{"compound": "titanium phosphide", "space_group": "Fm-3m", "method": "DFT (r2SCAN)", "calculated band gap [eV]": 0.00}